Calculated properties

We ran DFT (r2SCAN) on hexagonal TiCu3Al2 [P6_3/mmc] (remark: metallic, and in good metals electrons carry most of the heat) and found that its electronic heat conductivity λ_e at 300 K by the Wiedemann–Franz–Lorenz law is 23 W/m-K, its B/G is 2.06, its longitudinal sound velocity v_L is 6.18 km/s, its S-wave velocity V_S is 3.35 km/s, its average sound velocity is 3.74 km/s, its θ_D is 468 K and its minimum lattice contribution to the thermal conductivity is 1.3 W/m-K.